Computed values

## TmCuTe2 (R-3m)
DFT-r2SCAN results
cell volume (hexagonal axes): 415.6 Å³
number of atoms in the cell: 12

## KZr₄Se₈ (R3̄m)
DFT-r2SCAN results
cell volume (hexagonal axes, 39 atoms): 1227 Å³

## La₃Ga₃Ge₂ (Cmcm)
DFT-r2SCAN results
cell volume (32 atoms): 796.5 Å³
volume per atom: 24.89 Å³

## BaCdO2 (P4/mmm)
PBE+D3(BJ) results
cell volume (Z = 1): 72.49 Å³
volume per atom: 18.12 Å³

## Ni₂CoSi (F4̄3m)
DFT-r2SCAN results
cell volume (Z = 4): 170.1 Å³

## MnRh₂Pt₆ (C2/m)
DFT-r2SCAN results
remark: not the ground state; doubtful
cell volume (Z = 2): 266.4 Å³

## ilmenite-type magnesium metagermanate (R3̄)
DFT-PBEsol results
cell volume (hexagonal axes): 293.4 Å³
number of atoms in the cell: 30

## CaPbTi₂O₆ (P4/mmm)
DFT-PBE results
cell volume (10 atoms): 120.9 Å³

## BaCd₂ (P6/mmm)
DFT-r2SCAN results
remark: doubtful: it relaxed to a cell whose proportions differ from the given one's by over 8%
cell volume: 100.9 Å³
number of atoms in the cell: 3

## Mg7ScRh2Ag6 (I4mm)
DFT-PBEsol results
cell volume (Z = 2): 546.2 Å³

## calcium pyrotantalate (Fd3̄m)
DFT-r2SCAN results
cell volume: 1135 Å³
number of formula units Z: 8

## rock salt scandium monoselenide
DFT-PBEsol results
cell volume (8 atoms): 156.8 Å³

## (ClO2F)2(Cl2)(ClF3)2 (P-1)
r2SCAN+rVV10 results
cell volume (Z = 1): 310.1 Å³
volume per atom: 17.23 Å³

## Li₂Al₂GeTe₆ (I4̄2d)
r2SCAN+rVV10 results
cell volume: 1339 Å³
number of atoms in the cell: 44

## Co2C (Pnnm)
DFT-r2SCAN results
cell volume: 54.06 Å³
number of atoms in the cell: 6

## MgPdC (C2/m)
DFT-r2SCAN results
cell volume (108 atoms): 1476 Å³

## ReO3 (P6/mmm)
PBEsol+SOC results
cell volume (Z = 1): 41.48 Å³

## VTiTaGe₃ (Imm2)
DFT-r2SCAN results
cell volume: 203.4 Å³
number of atoms in the cell: 12
volume per atom: 16.95 Å³

## strontium plumbate (Pm3̄m)
DFT-PBE results
cell volume: 78.94 Å³
number of atoms in the cell: 5

## BaLaNbO₅ (P6₃/mmc)
DFT-r2SCAN results
cell volume (16 atoms): 272.6 Å³

## HfPd2 (P6222)
r2SCAN+rVV10 results
cell volume: 148.9 Å³
number of formula units Z: 3
volume per atom: 16.54 Å³

## gamma′-trinickel aluminide
vdW-DF results
cell volume (4 atoms): 47.50 Å³
volume per atom: 11.88 Å³

## BaPdO₃ (C2/m)
MACE-MPA-0+D3(BJ) (machine-learned potential) results
cell volume (20 atoms): 301.7 Å³

## Cs₂AuH₅ (I4mm)
DFT-r2SCAN results
cell volume (Z = 2): 370.1 Å³

## BaAuGe₃ (I4mm)
DFT-r2SCAN results
cell volume (10 atoms): 227.5 Å³

## Ag₂CuSn (P2₁/m)
DFT-PBE results
cell volume (8 atoms): 145.3 Å³

## C₆H₄F₄Br₂P₂ (P1̄)
rVV10 results
cell volume: 272.7 Å³
number of formula units Z: 1

## ordered Ga₀.₅Al₀.₅N (P3m1)
DFT (LDA) results
cell volume: 42.42 Å³
number of atoms in the cell: 4

## CuCo₂As₂O₈ (P1̄)
DFT-HSE06 results
cell volume (13 atoms): 159.1 Å³

## Ru₄IrNi (P3m1)
DFT-HSE06 results
cell volume (Z = 1): 77.88 Å³
volume per atom: 12.98 Å³

## SrLu₂O₂F₄ (Aea2)
r2SCAN+rVV10 results
cell volume (Z = 4): 497.2 Å³

## Mg₆S₄SeTe (P3m1)
DFT-r2SCAN results
cell volume (12 atoms): 298.9 Å³